r²SCAN+rVV10 run on monoclinic Li4CdP2 (Cc) finished: ΔEf = -0.7 eV per atom
r²SCAN with HSE06 band edges run on rhombohedral Mg2SeS (R-3m), S antisite on the Se site (S(Se)), in the growth environment that most promotes this defect finished: midgap formation energy = 0.08 eV
DFT-r2SCAN run on tetragonal Sr3GeO5 (P4/ncc), absolute temperature 300 K finished: frequency at which the normalised accumulated lattice thermal conductivity for 100 nm crystallites reaches 50% = 64 cm-1, frequency at which the normalised accumulated lattice thermal conductivity for 100 nm crystallites reaches 90% = 171 cm-1
DFT-r2SCAN run on Ni8GeP2 (Immm) finished: spectral extent of optical hyperbolicity = 0.00 eV, average interband ε₂ between 800 and 2500 nm = 48